First-principles data

Q: What does GGA-PBEsol give for In4N3Sb [#215]?
A: The unit-cell volume is 155.2 Å³, the number of atoms in the cell is 8 and the volume per atom is 19.40 Å³.

Task: estimate the r²SCAN result for Al3Be2Co [#12].
Answer: unit-cell volume (Z = 2) 139.6 Å³

Task: estimate the GGA-PBEsol result for O7Sb4 [#2].
Answer: unit-cell volume (22 atoms) 320.5 Å³

Task: estimate the r²SCAN result for Tl2Y3 [#127].
Answer: unit-cell volume 289.6 Å³, number of formula units Z 2 and volume per atom 28.96 Å³